Computed values

- silicon monotelluride (Cmc2$_{1}$, orthorhombic), P21 starting geometry: rev-vdW-DF2 atomic volume 28.2 Å³/atom
- K2CuVSe4 (Fddd): r²SCAN + SOC (remark: The undoped crystal's own electrons and holes change the coefficient by 10 μV/K or more up to 10¹⁸ per cm³ at 900 K, and the second set's often at heavier doping and lower temperature too. Those values hang on the gap, and on giving electrons and holes the same relaxation time. r2SCAN usually makes a gap too narrow) 600 K conductivity-to-relaxation-time ratio (undoped) 0.00017 ×10¹⁸ per Ω m s, 900 K conductivity-to-relaxation-time ratio (undoped) 0.011 ×10¹⁸ per Ω m s
- Sr2NpZrS6 (P21/c): DFT-HSE06 theoretical smallest direct gap 2.52 eV
- Ca$_{2}$PtSnO$_{6}$ (P2$_{1}$/c, monoclinic): DFT-r2SCAN second-order elastic constant C$_{44}$ 82.7 GPa, second-order elastic constant C$_{55}$ 60.5 GPa, second-order elastic constant C$_{66}$ 96.0 GPa, second-order elastic constant C$_{15}$ -5.4 GPa, second-order elastic constant C$_{25}$ -4.8 GPa, second-order elastic constant C$_{35}$ 16.8 GPa
- brannerite-type zinc metavanadate (C2/m, monoclinic), vanadium self-interstitial: r²SCAN with HSE06 band edges (remark: further charges may be stable) (5+/4+) defect level above the top of the valence band 1.63 eV, (5+/4+) defect level below the bottom of the conduction band 2.18 eV, (4+/3+) defect level above the top of the valence band 1.94 eV, (4+/3+) defect level below the bottom of the conduction band 1.87 eV, (3+/2+) defect level above the top of the valence band 2.03 eV, (3+/2+) defect level below the bottom of the conduction band 1.79 eV
- V$_{2}$CPb (P6$_{3}$/mmc, hexagonal): DFT-HSE06 lowest zone-center optical phonon frequency (negative if imaginary) 46.46 cm-1
- Fm-3m InTe(100) on Aea2 Si2CN4(100): r²SCAN+rVV10 minimum atom–atom distance between film and substrate 2.22 Å, dipole potential step across the interface -0.83 eV
- Ca$_{3}$Mg$_{2}$Cu$_{2}$Sb$_{4}$ (P$\bar{3}$m1, trigonal): DFT-r2SCAN ΔE$_{f}$ -0.82 eV/atom
- Cs$_{3}$U$_{3}$SnS$_{8}$ (R$\bar{3}$m, rhombohedral): r²SCAN+rVV10 per-atom electron population of the occupied Cs(5p) states 6.0, band center ε_5p − E$_{F}$ of occupied Cs states -9.77 eV, per-atom electron population of the occupied U(6d) states 2.2, per-atom electron population of the occupied U(5f) states 2.9, band center ε_5f − E$_{F}$ of occupied U states -0.94 eV, per-atom electron population of the occupied Sn(5s) states 1.9
- gamma-Bi$_{2}$MoO$_{6}$: DFT-HSE06 optical dielectric constant 5.45, optical index n 2.33, birefringence 0.090, sub-gap reflectivity R 0.160, optical polarizability 17.9 Å³ per formula unit
- IrAgB (Fdd2, orthorhombic): DFT-r2SCAN (remark: metallic, and in good metals electrons carry most of the heat) B/G 2.66, P-wave velocity V$_{P}$ 4.90 km s⁻¹, transverse sound velocity 2.45 km s⁻¹, average elastic wave velocity v$_{m}$ 2.75 km s⁻¹, characteristic Debye temperature Θ 347 K, lower limit of lattice thermal conductivity 0.98 W m-1 K-1
- Ti$_{5}$NbO$_{12}$ (C2/m, monoclinic): r²SCAN+U ⟨q$_{Bader}$⟩(Ti) 2.37 e, ⟨q$_{Bader}$⟩(Nb) 2.85 e, ⟨q$_{Bader}$⟩(O) -1.23 e
- ScInS$_{2}$ (R3m, rhombohedral): DFT-r2SCAN optical dielectric constant 10.0, ionic permittivity 64.5, optical index n 3.17, birefringence 0.119, sub-gap reflectivity R 0.270, optical polarizability 16.3 Å³ per formula unit
- Ca$_{4}$Cu$_{3}$Ag$_{3}$Ga$_{2}$ (R$\bar{3}$m, rhombohedral), (1+1) SL: DFT (LDA) D(E) averaged from about 0.4 eV below to about 0.4 eV above E$_{F}$ 0.504 states/eV per atom
- scandium monotelluride (P6$_{3}$/mmc, hexagonal): DFT-r2SCAN ⟨q$_{Bader}$⟩(Sc) 1.50 e, ⟨q$_{Bader}$⟩(Te) -1.50 e
- beta-silver cadmium iodide (I$\bar{4}$2m, tetragonal): r²SCAN+rVV10 rms thermal displacement of Ag atoms parallel to c at 298 K 0.225 Å, rms thermal displacement of Ag atoms normal to the c axis at 298 K 0.237 Å, rms thermal displacement of Cd atoms parallel to c at 298 K 0.188 Å, rms thermal displacement of Cd atoms normal to the c axis at 298 K 0.201 Å, rms thermal displacement of I atoms parallel to c at 298 K 0.191 Å, rms thermal displacement of I atoms normal to the c axis at 298 K 0.187 Å
- TiRhPt$_{2}$ (P4/mmm, tetragonal): DFT-r2SCAN 3d-projected local density of states at the Fermi level per eV per titanium atom 0.19, 4d-projected local density of states at the Fermi level per eV per rhodium atom 0.99, 5d-projected local density of states at the Fermi level per eV per platinum atom 0.64
- η-Fe$_{5}$Si$_{3}$, inner-shell 2p electrons of Fe atoms, reference: LaFePO, in space group 129: DFT-r2SCAN BE relative to E$_{F}$ 707.12 eV, core-level shift 0.32 eV, initial-state contribution to the core-level shift 0.26 eV, relaxation contribution to the binding energy shift 0.06 eV
- Tl2CuPa2S6 (C2/m): r²SCAN+rVV10 Cu–S nearest-neighbor distance 2.22 Å, Pa–S nearest-neighbor distance 2.64 Å, Tl–S nearest-neighbor distance 3.10 Å
- Mg$_{2}$TiAl$_{5}$ (I4/mmm, tetragonal): DFT-r2SCAN average volume of magnesium atoms by Bader partitioning 6.6 Å^3, average volume of titanium atoms by Bader partitioning 12.4 Å^3, average volume of aluminum atoms by Bader partitioning 22.1 Å^3
- Y$_{3}$Si$_{5}$ (Fdd2, orthorhombic): DFT-r2SCAN (remark: metallic, and in good metals electrons carry most of the heat) electron thermal conductivity k$_{e}$ at 300 K (WF law) 9.6 W m-1 K-1, B/G 1.43, P-wave velocity V$_{P}$ 6.34 km s⁻¹, transverse sound velocity 3.81 km s⁻¹, average elastic wave velocity v$_{m}$ 4.22 km s⁻¹, characteristic Debye temperature Θ 461 K, lower limit of lattice thermal conductivity 1.0 W m-1 K-1
- LaFeF$_{6}$ (Fm$\bar{3}$m, cubic), ε$_{biax}$ = -0.8% in the (110) plane: CAM-B3LYP atomic volume 19.3 Å³/atom
- Y$_{3}$Mg$_{8}$ (R$\bar{3}$m, rhombohedral): DFT-r2SCAN second-order elastic constant C$_{11}$ 90.6 GPa, second-order elastic constant C$_{12}$ 20.8 GPa, second-order elastic constant C$_{13}$ 17.6 GPa, second-order elastic constant C$_{33}$ 85.6 GPa, second-order elastic constant C$_{44}$ 25.3 GPa, second-order elastic constant C$_{14}$ -14.0 GPa
- KAgPuSeS$_{2}$ (P2$_{1}$/m, monoclinic): r²SCAN+rVV10 ΔE$_{f}$ -1.35 eV/atom